Within r2SCAN, Ta6Cu8Be15 in Fm-3m is found to have a N(EF) with SOC of 0.18 per eV per atom and an atomization energy per atom with SOC of 4.83 eV atom⁻¹.
Within r2SCAN, Zr3IrC in Cmcm is found to have a N(EF) with SOC of 0.77 per eV per atom and an atomization energy per atom with SOC of 6.99 eV atom⁻¹.
BiRhIrO6 in P42nm was studied in r2SCAN, where its N(EF) with SOC equals 0.34 per eV per atom.
Within r²SCAN+rVV10, AgW6Te6 in C2/m is found to have a N(EF) with SOC of 0.30 per eV per atom.
Within r2SCAN, Ca2Pt2As in Immm is found to have a N(EF) with SOC of 0.17 per eV per atom.
AuNb4P2S20 in C2/c was studied in r²SCAN+rVV10, where its N(EF) with SOC equals 0.12 per eV per atom.
NiCrTe2 in P21/c was studied in r²SCAN+rVV10, where its N(EF) with SOC equals 0.30 per eV per atom.
Within r2SCAN, Mg4Ag3Au in R-3m is found to have a N(EF) with SOC of 0.28 per eV per atom.
As4Te3 in R-3m was studied in r²SCAN+rVV10, where its N(EF) with SOC equals 0.04 per eV per atom.
TiW2Si6 in C222 was studied in r2SCAN, where its N(EF) with SOC equals 0.31 per eV per atom and its atomization energy per atom with SOC equals 5.65 eV atom⁻¹.
Within r2SCAN, Sr3Au2Sn3 in Cmcm is found to have a N(EF) with SOC of 0.41 per eV per atom.
Within r2SCAN, MgHfAu2 in P4/mmm is found to have a N(EF) with SOC of 0.48 per eV per atom.
La5Ir2Cu in I4/mcm was studied in r2SCAN, where its N(EF) with SOC equals 1.12 per eV per atom and its atomization energy per atom with SOC equals 4.98 eV atom⁻¹.
ZrPdPt in Cmcm was studied in r2SCAN, where its N(EF) with SOC equals 0.52 per eV per atom.
Within r2SCAN, Sc3IrGa3 in C2/m is found to have a N(EF) with SOC of 0.54 per eV per atom.
Within r2SCAN, Ni3Pt5 in Cmmm is found to have a N(EF) with SOC of 1.20 per eV per atom and an atomization energy per atom with SOC of 5.02 eV atom⁻¹.
MgPtGe2 in Cmcm was studied in r2SCAN, where its N(EF) with SOC equals 0.27 per eV per atom.
Hf12TiAl3 in P4/mmm was studied in r2SCAN, where its N(EF) with SOC equals 0.96 per eV per atom and its atomization energy per atom with SOC equals 5.64 eV atom⁻¹.
Within r2SCAN, Rh3Sn2Sb2 in P21/c is found to have a N(EF) with SOC of 0.44 per eV per atom.
La8Co3Ir2 in C2/m was studied in r2SCAN, where its N(EF) with SOC equals 0.67 per eV per atom and its atomization energy per atom with SOC equals 4.64 eV atom⁻¹.
CaNiIrGa2 in I-4m2 was studied in r2SCAN, where its N(EF) with SOC equals 0.44 per eV per atom.
TiTaMo in C2/m was studied in r2SCAN, where its N(EF) with SOC equals 0.91 per eV per atom.
SrPd4BiAs2 in P4/mmm was studied in r2SCAN, where its N(EF) with SOC equals 0.44 per eV per atom.
Within r2SCAN, Pd7Au3In in P1 is found to have a N(EF) with SOC of 0.44 per eV per atom.